Calculated properties

According to RPA@r2SCAN, RbK3SeTe [R3m] has a mixing enthalpy with respect to R-3m Rb4SeTe and R-3m K4SeTe of 0.727 meV atom⁻¹.